DFT results

## Ta5Sb (P2/m)
LDA results
volume of the conventional unit cell (Z = 1): 105.7 Å³

## GdPd2Ge2 (I4/mmm)
r²SCAN results
volume of the conventional unit cell: 183.9 Å³
number of atoms in the cell: 10
volume per atom: 18.39 Å³

## Mg2ZnCd3Se3Te3 (Cm)
rMS-RPBEl results
volume of the conventional unit cell: 739.5 Å³
number of formula units Z: 2

## Mg2CoSn (P63/mmc)
r²SCAN results
volume of the conventional unit cell (8 atoms): 144.6 Å³
volume per atom: 18.07 Å³

## SrZn2P2 (P-3m1)
r²SCAN results
volume of the conventional unit cell: 102.4 Å³
number of atoms in the cell: 5

## AgAl3 (Pm-3m)
TPSS results
volume of the conventional unit cell (Z = 1): 66.21 Å³

## ScAuSi (P-6m2)
GGA-PBEsol results
volume of the conventional unit cell: 104.0 Å³
number of atoms in the cell: 6

## YNbSi (P4/nmm)
PET-MAD-S 1.6 (machine-learned potential) results
volume of the conventional unit cell (6 atoms): 124.3 Å³
volume per atom: 20.72 Å³

## TaPd (P4/mmm)
r2SCAN+rVV10 results
volume of the conventional unit cell: 31.76 Å³
number of formula units Z: 1
volume per atom: 15.88 Å³

## Hg2Ge2AsP3 (C2)
r²SCAN results
volume of the conventional unit cell: 369.4 Å³
number of atoms in the cell: 16

## Rh2CoSn (I4/mmm)
GGA-PBEsol results
volume of the conventional unit cell: 114.0 Å³
number of atoms in the cell: 8

## K3Sc2NpTe6 (C2/m)
r2SCAN+rVV10 results
volume of the conventional unit cell: 806.6 Å³
number of formula units Z: 2

## La4AsTe7 (P-4m2)
r2SCAN+rVV10 results
volume of the conventional unit cell (Z = 1): 370.4 Å³
volume per atom: 30.87 Å³

## CdZnSi2P4 (I-4)
AM05 results
volume of the conventional unit cell: 318.0 Å³
number of formula units Z: 2

## TaZr2CGe2 (P3m1)
GGA-PBEsol results
volume of the conventional unit cell (6 atoms): 113.2 Å³

## HfTa3C4 (P-3m1)
r²SCAN results
volume of the conventional unit cell: 91.12 Å³
number of formula units Z: 1
volume per atom: 11.39 Å³

## La3GaSi3 (Imm2)
r²SCAN results
volume of the conventional unit cell: 343.4 Å³
number of atoms in the cell: 14

## CoFe (Fd-3m)
MEAM (force field) results
volume of the conventional unit cell (32 atoms): 366.0 Å³

## LiO4I (I41/a)
PBE+D3(BJ) results
volume of the conventional unit cell: 296.3 Å³
number of atoms in the cell: 24
volume per atom: 12.35 Å³

## MnCrGe2 (Fm-3m)
GGA-PBE results
volume of the conventional unit cell: 213.3 Å³
number of atoms in the cell: 16
volume per atom: 13.33 Å³

## RbSeO4 (P-1)
HISS results
volume of the conventional unit cell: 235.5 Å³
number of atoms in the cell: 12
volume per atom: 19.63 Å³

## Pb4Sn2SeSTe4 (C2)
AM05 results
volume of the conventional unit cell (24 atoms): 737.0 Å³

## Y2HfO5 (Cc)
HSE06 results
volume of the conventional unit cell (Z = 4): 433.9 Å³

## Pd2Ni2SnGe (C2/m)
HISS results
volume of the conventional unit cell: 346.5 Å³
number of formula units Z: 4